Simulation summary

ordered Mg0.25Hg0.75S (P-43m); r2SCAN+rVV10; elastic constant (C11): 71.7 GPa; elastic constant (C12): 56.2 GPa; elastic constant (C44): 21.6 GPa
LaNiSn intermetallic (Pnma); r²SCAN; elastic constant (C44): 37.6 GPa; elastic constant (C55): 29.1 GPa; elastic constant (C66): 48.4 GPa
TiTa3V8 intermetallic (P3m1); r²SCAN; elastic constant (C11): 243 GPa; elastic constant (C12): 182 GPa; elastic constant (C13): 160 GPa; elastic constant (C33): 274 GPa; elastic constant (C44): 32.5 GPa; elastic constant (C14): -1.7 GPa
strontium iron nitride Sr3Fe3N5 (P-1); r²SCAN; elastic constant (C24): 0.4 GPa; elastic constant (C25): 3.7 GPa; elastic constant (C26): 19.0 GPa; elastic constant (C34): 5.8 GPa; elastic constant (C35): -24.2 GPa; elastic constant (C36): -3.9 GPa
Sc4Rh5In intermetallic (P4/mmm); r²SCAN; elastic constant (C11): 248 GPa; elastic constant (C12): 114 GPa; elastic constant (C13): 102 GPa; elastic constant (C33): 264 GPa; elastic constant (C44): 63.1 GPa; elastic constant (C66): 70.8 GPa
Sr3Au8Sn3 (Pnnm); r²SCAN; elastic constant (C44): 24.3 GPa; elastic constant (C55): 24.0 GPa; elastic constant (C66): 21.4 GPa
LaY5Mg4 intermetallic (P4/mmm); r²SCAN; elastic constant (C11): 55.4 GPa; elastic constant (C12): 28.0 GPa; elastic constant (C13): 33.9 GPa; elastic constant (C33): 42.6 GPa; elastic constant (C44): 39.1 GPa; elastic constant (C66): 37.4 GPa
strontium platinum oxide Sr2PtO3 (Immm); r²SCAN; elastic constant (C11): 145 GPa; elastic constant (C12): 43.2 GPa; elastic constant (C13): 59.1 GPa; elastic constant (C22): 356 GPa; elastic constant (C23): 53.0 GPa; elastic constant (C33): 279 GPa
MnCrTe4 (P2/m); r2SCAN+rVV10; elastic constant (C44): 23.6 GPa; elastic constant (C55): 12.1 GPa; elastic constant (C66): 11.6 GPa; elastic constant (C15): 0.7 GPa; elastic constant (C25): -7.9 GPa; elastic constant (C35): 8.6 GPa
CoMn(PO4)2 (P2_1/m); r2SCAN+U; elastic constant (C44): 40.3 GPa; elastic constant (C55): 53.6 GPa; elastic constant (C66): 29.8 GPa; elastic constant (C15): 3.3 GPa; elastic constant (C25): -4.3 GPa; elastic constant (C35): 2.2 GPa
Sc5CP2 (Pbam); r²SCAN; elastic constant (C44): 100 GPa; elastic constant (C55): 96.9 GPa; elastic constant (C66): 60.1 GPa
ordered AgGa0.5Al0.5O2 (I-4); r²SCAN; elastic constant (C11): 157 GPa; elastic constant (C12): 121 GPa; elastic constant (C13): 107 GPa; elastic constant (C33): 126 GPa; elastic constant (C44): 16.7 GPa; elastic constant (C66): 39.7 GPa
Y(OH)Se (P2_1/m); r²SCAN; elastic constant (C11): 150 GPa; elastic constant (C12): 39.1 GPa; elastic constant (C13): 46.7 GPa; elastic constant (C22): 116 GPa; elastic constant (C23): 35.1 GPa; elastic constant (C33): 101 GPa
ordered Ba0.5Ca0.5As (P-62m); r2SCAN+rVV10; elastic constant (C11): 70.3 GPa; elastic constant (C12): 30.0 GPa; elastic constant (C13): 29.2 GPa; elastic constant (C33): 78.1 GPa; elastic constant (C44): 24.7 GPa
SrPt (Cmcm); r²SCAN; elastic constant (C11): 72.6 GPa; elastic constant (C12): 37.8 GPa; elastic constant (C13): 34.2 GPa; elastic constant (C22): 92.3 GPa; elastic constant (C23): 51.7 GPa; elastic constant (C33): 86.0 GPa
magnesium tantalum niobium oxide Mg2TaNb2O8 (P-1); r²SCAN; elastic constant (C11): 333 GPa; elastic constant (C12): 127 GPa; elastic constant (C13): 112 GPa; elastic constant (C22): 307 GPa; elastic constant (C23): 129 GPa; elastic constant (C33): 248 GPa